| crystal | symmetry | theory | average distance from S to its 6 nearest neighbors [Å] |
|---|---|---|---|
| La8Sb2SeS5 | Fmmm | DFT-r2SCAN | 3.031 |